First-principles data

| Crystal | Space group | System | Functional | Remark | Result |
|---|---|---|---|---|---|
| Be2Cd3S3Te2 | R3m | - | PBEsol | - | lowest optical phonon at the zone centre (negative if imaginary) 26.84 cm⁻¹ |
| HfSiO4 | I4_1/amd | vacancy-P pair (v(Hf)–P(Si)) | PBE0 | P_Si–v_Hf can rearrange into a lower defect | binding energy (positive if they attract) (P_Si(+1) + v_Hf(-2) → P_Si–v_Hf(-1)) 1.22 eV |
| PdCuZnAl | P4mm | - | r²SCAN | - | colour CIELAB (L*) 88; colour CIELAB (a*) -1; colour CIELAB (b*) 31; colour CIELAB (C*) 31 |
| Na3BaSr2Sb3 | Amm2 | 300 K | r²SCAN+rVV10 | - | cubic forces at classical thermal displacements percent of harmonic 20; four phonon percent of heat carrying phonons scattering 8; tunnelling percent of conductivity 4 |
| MgMnGe2O6 | C2/c | - | r²SCAN+U | - | formation energy -2.21 eV per atom |
| AcGeF7 | P2_1/m | - | r²SCAN | - | hole mass (along b) 1.5 m_e |
| C3H12B5NO10 | P-1 | - | r²SCAN+rVV10 | - | energy above hull 64 meV/atom; cohesive energy 5.10 eV/atom; density 1.73 g/cm³ |
| Zn5S4Te | P3m1 | -3% uniaxial strain along [1-100], other dimensions held | r²SCAN | - | computed smallest direct gap 0.510 eV |
| Ca3HgF8 | Pm-3m | - | r²SCAN | - | energy above hull 2 meV/atom; cohesive energy 4.73 eV/atom; density 4.79 g/cm³; formation energy with spin-orbit coupling -3.580 eV/atom |
| CrB-type NiB | - | strained +4.5% in shear between [100] and [010] | r²SCAN | - | density of states within about 0.2 eV of the Fermi level 0.272 states/eV per atom; mean Fermi velocity 4.835 10⁵ m/s; energy relative to the unstrained cell 6.873 meV/atom; shear stress 6.205 GPa |
| ScAgGe | P-62m | - | r²SCAN | - | formation energy -0.60 eV per atom |
| HgW4O12 | Im-3m | - | r²SCAN | - | density 8.30 g/cm³; cohesive energy 5.95 eV/atom; states at Fermi level 0.295 per eV per atom |
| LaTaO4 | Pbca | - | r²SCAN | - | net magnetic moment 0.00 μB per atom |
| AgPSe3F6 | C2/m | - | r²SCAN+rVV10 | - | elastic constant (C11) 57.2 GPa; elastic constant (C12) 11.7 GPa; elastic constant (C13) 20.3 GPa; elastic constant (C22) 46.6 GPa; elastic constant (C23) 25.3 GPa; elastic constant (C33) 44.6 GPa |
| Cs3Tm11Te18 | C2/m | - | r²SCAN+rVV10 | 4f levels left out | energy above hull 0.0 meV/atom; density 6.66 g/cm³; formation energy with spin-orbit coupling -1.636 eV/atom |
| Ba12PtAu6 | R-3 | - | r²SCAN | - | elastic constant (C11) 29.2 GPa; elastic constant (C12) 15.6 GPa; elastic constant (C13) 16.6 GPa; elastic constant (C33) 29.3 GPa; elastic constant (C44) 9.9 GPa; elastic constant (C14) -1.2 GPa |